At the r²SCAN level, tetragonal Bi2Ir2Cs [#139] (wavelength: 633, thickness: 10) shows a least plasma energy over polarisations of 1.97 eV, a ratio of the second-greatest to the greatest of the three principal plasma energies of 1, a width of the clear window above the lowest plasmon of 0.00 eV, a reflectance at 633 nm of 38 %, a plasmonic quality −ε1/ε2 at 633 nm of 0.00 and a lightness L* of 70.

According to r²SCAN, half-Heusler MgAuSn [F-43m] has a least plasma energy over polarisations of 6.78 eV, a share of sunlight that a flat surface absorbs of 34 %, a plasmonic quality −ε1/ε2 at 633 nm of 1.34, a reflectance at 633 nm of 62 % and a transmittance of daylight through a film 10 nm thick of 69 %.

At the r2SCAN+rVV10 level, orthorhombic Tl2Te3Br [#63] shows a least plasma energy over polarisations of 0.03 eV, a share of sunlight that a flat surface absorbs of 36 %, a plasmonic quality −ε1/ε2 at 633 nm of 3.33, a reflectance at 633 nm of 70 % and a contrast of the reflectance between polarisations at 633 nm of 66 points.

At the GGA-PBEsol level, orthorhombic ZrDy2S4 [#65] (wavelength: 555, thickness: 200) shows a least plasma energy over polarisations of 3.58 eV, a ratio of the second-greatest to the greatest of the three principal plasma energies of 0.74, a width of the clear window above the lowest plasmon of 0.00 eV, a reflectance at 555 nm of 17 %, a plasmonic quality −ε1/ε2 at 555 nm of 0.00 and a lightness L* of 50.

At the GGA-PBEsol level, cubic GeSb (germanium antimonide) [#225] (wavelength: 532, thickness: 10) shows a least plasma energy over polarisations of 11.09 eV, a width of the clear window above the lowest plasmon of 0.00 eV, a reflectance at 532 nm of 92 %, a plasmonic quality −ε1/ε2 at 532 nm of 4.33, a lightness L* of 97 and a redness a* of 0.00.

According to GGA-PBEsol, cubic PtMgGe [#216] (wavelength: 633, thickness: 10) has a least plasma energy over polarisations of 7.09 eV, a reflectance at 633 nm of 81 %, a plasmonic quality −ε1/ε2 at 633 nm of 2.36, a lightness L* of 86, a redness a* of -2 and a yellowness b* of 45.

According to r2SCAN+rVV10, tetragonal Cu2KS2 [#139] has a least plasma energy over polarisations of 1.40 eV, a share of sunlight that a flat surface absorbs of 69 %, a plasmonic quality −ε1/ε2 at 1064 nm of 2.26, a reflectance at 1064 nm of 59 %, a transmittance of daylight through a film 10 nm thick of 71 % and a contrast of the reflectance between polarisations at 1064 nm of 78 points.

According to r²SCAN, YCu [Pm-3m] has a least plasma energy over polarisations of 5.35 eV, a share of sunlight that a flat surface absorbs of 38 %, a reflectance at 633 nm of 47 % and a transmittance of daylight through a film 10 nm thick of 51 %.

At the GGA-PBEsol level, hexagonal Zn3Cu2Ca [#191] (wavelength: 555, thickness: 10) shows a least plasma energy over polarisations of 6.06 eV, a ratio of the second-greatest to the greatest of the three principal plasma energies of 0.76, a reflectance at 555 nm of 75 %, a plasmonic quality −ε1/ε2 at 555 nm of 1.77, a lightness L* of 88 and a redness a* of -4.

According to GGA-PBEsol, cubic AlV3C [#221] (wavelength: 450, thickness: 10) has a least plasma energy over polarisations of 2.86 eV, a reflectance at 450 nm of 49 %, a plasmonic quality −ε1/ε2 at 450 nm of 0.00, a lightness L* of 79, a redness a* of -4 and a yellowness b* of 5.

According to r²SCAN, tetragonal IrZr2 [#140] (wavelength: 633, thickness: 10) has a least plasma energy over polarisations of 3.77 eV, a ratio of the second-greatest to the greatest of the three principal plasma energies of 1, a reflectance at 633 nm of 57 %, a plasmonic quality −ε1/ε2 at 633 nm of 0.02, a lightness L* of 79 and a redness a* of 0.00.

At the GGA-PBEsol level, Pd2InAl [Fm-3m] (wavelength: 633, thickness: 10) shows a least plasma energy over polarisations of 8.05 eV, a ratio of the second-greatest to the greatest of the three principal plasma energies of 1, a width of the hyperbolic range of photon energy of 0.00 eV and a contrast of the reflectance between polarisations at 633 nm of 0 points.

At the GGA-PBEsol level, rhombohedral GaPdLi3 [#160] (wavelength: 633, thickness: 10) shows a least plasma energy over polarisations of 3.81 eV, a ratio of the second-greatest to the greatest of the three principal plasma energies of 1, a reflectance at 633 nm of 80 %, a plasmonic quality −ε1/ε2 at 633 nm of 1.71, a lightness L* of 90 and a redness a* of -4.

According to GGA-PBEsol, Co2AlB2 [Cmmm] (wavelength: 450, thickness: 10) has a least plasma energy over polarisations of 3.62 eV, a reflectance at 450 nm of 36 %, a plasmonic quality −ε1/ε2 at 450 nm of 0.00, a lightness L* of 69, a redness a* of 1 and a yellowness b* of 4.

At the r²SCAN level, cubic ThBa3B24 [#229] shows a least plasma energy over polarisations of 4.26 eV, a share of sunlight that a flat surface absorbs of 63 %, a plasmonic quality −ε1/ε2 at 800 nm of 0.00, a reflectance at 800 nm of 12 %, a transmittance of daylight through a film 10 nm thick of 59 % and a contrast of the reflectance between polarisations at 800 nm of 0 points.

According to GGA-PBE, tetragonal BiSn2Sr [#123] (wavelength: 633, thickness: 10) has a least plasma energy over polarisations of 6.03 eV, a reflectance at 633 nm of 81 %, a plasmonic quality −ε1/ε2 at 633 nm of 1.51, a lightness L* of 91, a redness a* of 0.00 and a yellowness b* of 5.